Calculated properties

Y2SeF4 (space group R-3m) by r2SCAN+rVV10 -> cell volume V (hexagonal axes, Z = 3) 297.2 Å³
ScTa3B4 (space group Pmm2) by MACE-MPA-0 (machine-learned potential) -> volume of the conventional unit cell (8 atoms) 93.06 Å³, volume per atom 11.63 Å³
C40 TaGe2 (space group P6422) by DFT (PBEsol) -> unit cell volume (9 atoms) 142.6 Å³
AcPtAl (space group P213) by r2SCAN meta-GGA -> unit-cell volume 307.4 Å³, number of atoms in the cell 12, volume per atom 25.62 Å³